Calculated properties

According to r2SCAN with HSE06 band edges, N on O's site in DyNbO4 in I41/a (in the growth that favours it most) (remark: further charges may be stable) has a formation energy (charge +3, Fermi level at VBM) of -2.63 eV, a formation energy (charge +2, Fermi level at VBM) of -0.98 eV, a formation energy (charge +1, Fermi level at VBM) of 0.81 eV, a formation energy (charge 0, Fermi level at VBM) of 2.68 eV and a formation energy (charge -1, Fermi level at VBM) of 4.56 eV.
At the r2SCAN+rVV10 with HSE06 band edges level, a Te-site vacancy (V(Te)) in SnAg2TeS2 in Imm2 (in the growth regime where the defect forms most readily) shows a formation energy (charge 0, Fermi level at VBM) of 1.20 eV, a formation energy (charge -1, Fermi level at VBM) of 1.96 eV and a formation energy (charge -2, Fermi level at VBM) of 3.27 eV.
According to r2SCAN with HSE06 band edges, W vacancy in ScWN3 in P21/m (in equilibrium with the phases into which the crystal would decompose) (remark: further charges may be stable) has a formation energy (charge +2, Fermi level at VBM) of 1.03 eV, a formation energy (charge +1, Fermi level at VBM) of 2.61 eV, a formation energy (charge 0, Fermi level at VBM) of 3.58 eV, a formation energy (charge -1, Fermi level at VBM) of 5.65 eV and a formation energy (charge -2, Fermi level at VBM) of 8.65 eV.
At the r2SCAN with HSE06 band edges level, antisite Cd on the Tl sublattice (Cd(Tl)) in TlCdN3O6 in R3 (at the chemical potentials of the host's decomposition phases) shows a formation energy (charge +1, Fermi level at VBM) of -0.28 eV, a formation energy (charge 0, Fermi level at VBM) of 2.31 eV and a formation energy (charge -1, Fermi level at VBM) of 5.10 eV.
According to r2SCAN with HSE06 band edges, substitutional S on the N site (S(N)) in BaSiN2 in Cmce (Wyckoff position 8f (0, 0.1, 0.42), at the chemical potential limit most favorable to the defect) (remark: further charges may be stable) has a formation energy (charge -1, Fermi level at VBM) of 7.86 eV.
At the r2SCAN with HSE06 band edges level, a Si-site vacancy (V(Si)) in Al2Si2O7 in C2/c (in the growth regime where the defect forms most readily) (remark: further charges may be stable) shows a formation energy (charge +2, Fermi level at VBM) of 4.20 eV, a formation energy (charge +1, Fermi level at VBM) of 5.56 eV, a formation energy (charge 0, Fermi level at VBM) of 7.46 eV, a formation energy (charge -1, Fermi level at VBM) of 10.73 eV, a formation energy (charge -2, Fermi level at VBM) of 13.71 eV and a formation energy (charge -3, Fermi level at VBM) of 17.60 eV.
According to r2SCAN with HSE06 band edges, Li on Sr's site in tetragonal SrHfO3 in I4/mcm (in the growth that favours it most) (remark: The perfect crystal gains by a distortion that a defect or a carrier set off in another calculation, so it is probably unstable at 0 K, and these numbers are for the undistorted form) has a formation energy (charge +1, Fermi level at VBM) of 1.75 eV, a formation energy (charge 0, Fermi level at VBM) of 2.10 eV and a formation energy (charge -1, Fermi level at VBM) of 3.05 eV.
According to r2SCAN+rVV10 with HSE06 band edges, substitutional Sb on the Te site (Sb(Te)) in alpha-molybdenum ditelluride (in the growth regime where the defect forms most readily) (remark: further charges may be stable) has a formation energy (charge 0, Fermi level at VBM) of 1.15 eV and a formation energy (charge -1, Fermi level at VBM) of 1.23 eV.
At the r2SCAN with HSE06 band edges level, Cu on Ga's site in CuGaSeS in I212121 (in the growth that favours it most) (remark: further charges may be stable) shows a formation energy (charge -2, Fermi level at VBM) of 2.21 eV.
According to r2SCAN with HSE06 band edges, the H interstitial (H(i)) in diamond-cubic germanium in Fd-3m (in the growth regime where the defect forms most readily) has a formation energy (charge +1, Fermi level at VBM) of 1.89 eV, a formation energy (charge 0, Fermi level at VBM) of 2.48 eV and a formation energy (charge -1, Fermi level at VBM) of 2.68 eV.
According to r2SCAN with HSE06 band edges, antisite La on the Mg sublattice (La(Mg)) in NbMg2LaN4 in Pmn2_1 (in the growth regime where the defect forms most readily) (remark: further charges may be stable) has a formation energy (charge +1, Fermi level at VBM) of -1.60 eV.
According to r2SCAN+rVV10 with HSE06 band edges, substitutional N on the Te site (N(Te)) in HfAgKTe2Se in P2_1/m (2e (0.41, 0.25, 0.63), under optimal growth conditions for forming this defect) has a formation energy (charge 0, Fermi level at VBM) of 1.76 eV and a formation energy (charge -1, Fermi level at VBM) of 1.79 eV.
According to r2SCAN+rVV10 with HSE06 band edges, substitutional F on the Te site (F(Te)) in Al2SiTe in I-42d (in the growth regime where the defect forms most readily) (remark: further charges may be stable) has a formation energy (charge +1, Fermi level at VBM) of 2.03 eV, a formation energy (charge 0, Fermi level at VBM) of 3.11 eV and a formation energy (charge -1, Fermi level at VBM) of 4.05 eV.
At the r2SCAN with HSE06 band edges level, an As-site vacancy (V(As)) in AuGeAs in C2 (in the growth regime where the defect forms most readily) (remark: further charges may be stable) shows a formation energy (charge +1, Fermi level at VBM) of 1.51 eV and a formation energy (charge 0, Fermi level at VBM) of 1.96 eV.
According to r2SCAN with HSE06 band edges, a Se interstitial (Se(i)) in ordered Cd0.25Zn0.75Se in P-43m (in the growth regime where the defect forms most readily) has a formation energy (charge +3, Fermi level at VBM) of 2.45 eV, a formation energy (charge +2, Fermi level at VBM) of 1.76 eV, a formation energy (charge +1, Fermi level at VBM) of 1.57 eV, a formation energy (charge 0, Fermi level at VBM) of 2.03 eV and a formation energy (charge -1, Fermi level at VBM) of 4.60 eV.
At the r2SCAN with HSE06 band edges level, substitutional N on the O site (N(O)) in monoclinic yttria (2a site, fractional coordinates 0, 0, 0, growth limit where the defect forms most readily) (remark: further charges may be stable) shows a formation energy (charge +3, Fermi level at VBM) of -2.20 eV, a formation energy (charge 0, Fermi level at VBM) of 1.80 eV and a formation energy (charge -1, Fermi level at VBM) of 3.87 eV.
According to r2SCAN with HSE06 band edges, substitutional Si on the B site (Si(B)) in Zn4B6O13 in I-43m (in the growth regime where the defect forms most readily) has a formation energy (charge +1, Fermi level at VBM) of -2.63 eV and a formation energy (charge -1, Fermi level at VBM) of 7.45 eV.
At the r2SCAN with HSE06 band edges level, substitutional vanadium on the Ti site in TiGe2O6 in C2/c (in the growth regime where the defect forms most readily) (remark: further charges may be stable) shows a formation energy (charge +1, Fermi level at VBM) of -2.22 eV, a formation energy (charge -1, Fermi level at VBM) of 4.12 eV and a formation energy (charge -2, Fermi level at VBM) of 9.59 eV.
According to r2SCAN with HSE06 band edges, Ge on N's site in gamma-Ge3N4 in Fd-3m (in equilibrium with the phases into which the crystal would decompose) has a formation energy (charge +3, Fermi level at VBM) of 1.30 eV, a formation energy (charge +2, Fermi level at VBM) of 3.36 eV, a formation energy (charge +1, Fermi level at VBM) of 5.13 eV, a formation energy (charge 0, Fermi level at VBM) of 7.23 eV and a formation energy (charge -1, Fermi level at VBM) of 9.76 eV.
At the r2SCAN+rVV10 with HSE06 band edges level, F on Se's site in InSbSe in Pm (site 1b at 0.08 0.5 0.81, in the growth that favours it most) shows a formation energy (charge +1, Fermi level at VBM) of 0.60 eV, a formation energy (charge 0, Fermi level at VBM) of 1.61 eV and a formation energy (charge -1, Fermi level at VBM) of 2.32 eV.
At the r2SCAN with HSE06 band edges level, a Ca interstitial (Ca(i)) in ilmenite-type calcium tin oxide (in the growth regime where the defect forms most readily) shows a formation energy (charge +2, Fermi level at VBM) of -3.69 eV and a formation energy (charge 0, Fermi level at VBM) of 4.90 eV.
At the r2SCAN with HSE06 band edges level, O vacancy in PKU-5 (Al4B6O15) (site 9b at 0.07 0.68 0.26, in the growth that favours it most) (remark: further charges may be stable) shows a formation energy (charge +2, Fermi level at VBM) of -4.18 eV, a formation energy (charge +1, Fermi level at VBM) of -0.85 eV, a formation energy (charge 0, Fermi level at VBM) of 2.56 eV, a formation energy (charge -1, Fermi level at VBM) of 9.57 eV and a formation energy (charge -2, Fermi level at VBM) of 16.52 eV.
According to r2SCAN with HSE06 band edges, the As interstitial (As(i)) in A-type lanthana (in the growth regime where the defect forms most readily) (remark: further charges may be stable) has a formation energy (charge -1, Fermi level at VBM) of 7.54 eV, a formation energy (charge -2, Fermi level at VBM) of 11.72 eV and a formation energy (charge -3, Fermi level at VBM) of 14.91 eV.
According to r2SCAN+rVV10 with HSE06 band edges, F on O's site in C16H15NO3S2 in P-1 (site 2i at 0.31 0.59 0.28, in equilibrium with the phases into which the crystal would decompose) has a formation energy (charge +1, Fermi level at VBM) of 2.02 eV, a formation energy (charge 0, Fermi level at VBM) of 2.48 eV and a formation energy (charge -1, Fermi level at VBM) of 3.35 eV.
According to r2SCAN+rVV10 with HSE06 band edges, substitutional O on the N site (O(N)) in C2H9BKN in P2_1/c (at the chemical potentials of the host's decomposition phases) has a formation energy (charge +1, Fermi level at VBM) of 0.00 eV, a formation energy (charge 0, Fermi level at VBM) of 1.89 eV and a formation energy (charge -1, Fermi level at VBM) of 5.78 eV.
At the r2SCAN+rVV10 with HSE06 band edges level, a Ga-site vacancy (V(Ga)) in AlGa2Sb3 in I-4m2 (in the growth regime where the defect forms most readily) shows a formation energy (charge +1, Fermi level at VBM) of 2.69 eV, a formation energy (charge 0, Fermi level at VBM) of 2.40 eV, a formation energy (charge -1, Fermi level at VBM) of 2.41 eV, a formation energy (charge -2, Fermi level at VBM) of 2.81 eV and a formation energy (charge -3, Fermi level at VBM) of 3.48 eV.
At the r2SCAN with HSE06 band edges level, substitutional N on the O site (N(O)) in tilasite (CaMgAsO4F) (Wyckoff position 8f (0.11, 0.22, 0.62), at the chemical potential limit most favorable to the defect) shows a formation energy (charge 0, Fermi level at VBM) of 3.59 eV and a formation energy (charge -1, Fermi level at VBM) of 6.51 eV.
At the r2SCAN+rVV10 with HSE06 band edges level, antisite Hg on the Zn sublattice (Hg(Zn)) in ordered Hg0.5Zn0.5Se in I-42d (in the growth regime where the defect forms most readily) shows a formation energy (charge +2, Fermi level at VBM) of 0.70 eV and a formation energy (charge 0, Fermi level at VBM) of 0.17 eV.
At the r2SCAN with HSE06 band edges level, antisite Se on the S sublattice (Se(S)) in CdCu2SiSe3S in Cm (in the growth regime where the defect forms most readily) shows a formation energy (charge 0, Fermi level at VBM) of -0.07 eV.
According to r2SCAN+rVV10 with HSE06 band edges, substitutional I on the Te site (I(Te)) in InGeTe3 in P-31m (in the growth regime where the defect forms most readily) has a formation energy (charge +1, Fermi level at VBM) of 0.24 eV, a formation energy (charge 0, Fermi level at VBM) of 1.28 eV and a formation energy (charge -1, Fermi level at VBM) of 2.44 eV.
At the r2SCAN with HSE06 band edges level, substitutional N on the O site (N(O)) in beta-dipotassium carbonate in C2/c (Wyckoff position 8f (0.17, 0.4, 0.69), at the chemical potential limit most favorable to the defect) shows a formation energy (charge 0, Fermi level at VBM) of 1.76 eV and a formation energy (charge -1, Fermi level at VBM) of 5.17 eV.
According to r2SCAN+rVV10 with HSE06 band edges, La on Ba's site in Ba4In2Te2Se5 in P4/mbm (site 4g at 0.15 0.66 0, in the growth that favours it most) has a formation energy (charge +2, Fermi level at VBM) of -0.91 eV, a formation energy (charge +1, Fermi level at VBM) of -1.30 eV and a formation energy (charge -1, Fermi level at VBM) of 2.88 eV.